First-principles data

At the rev-vdW-DF2 level, CdZnSSe (P-6m2, hexagonal) shows a cell volume V (8 atoms) of 211.6 Å³.
According to r2SCAN meta-GGA, Mg3S2Se (Cm, monoclinic) has a cell volume V (24 atoms) of 569.4 Å³.
At the HISS level, Ag3SeO4F (P-43m) shows a cell volume V (Z = 1) of 135.0 Å³.
At the r2SCAN meta-GGA level, CdZn3S3Se (R3m, rhombohedral) shows a cell volume V (hexagonal axes) of 521.8 Å³ and a number of atoms in the cell of 24.
At the DFT (PBEsol) level, Sn2Se3S (Fmm2, orthorhombic) shows a cell volume V of 575.7 Å³ and a number of formula units Z of 4.
According to DFT (PBEsol), cubic BP has a cell volume V (8 atoms) of 92.41 Å³ and a volume per atom of 11.55 Å³.
According to Stillinger-Weber (force field), Hg3STe2 (Imm2, orthorhombic) has a cell volume V (12 atoms) of 366.3 Å³.
According to GFN1-xTB (tight binding), Ge3Si (P6_3mc, hexagonal) has a cell volume V of 189.8 Å³, a number of atoms in the cell of 8 and a volume per atom of 23.73 Å³.